Calculated properties

We ran DFT (r2SCAN) on MnCoGe2 (space group Pmn21) and found that its unit-cell volume is 1241 Å³ and its number of atoms in the cell is 80.
We ran DFT (PBE) on Y2Co3Zn14 (space group R-3m) and found that its unit-cell volume (hexagonal axes) is 867.0 Å³ and its number of formula units Z is 3.
When rhombohedral AuAsS₂ (space group R-3, no. 148) is calculated with r²SCAN+rVV10, the unit-cell volume (hexagonal axes) is 1529 Å³ and the number of atoms in the cell is 72.
We ran r²SCAN-L on half-Heusler HfIrBi and found that its unit-cell volume is 267.1 Å³ and its number of atoms in the cell is 12.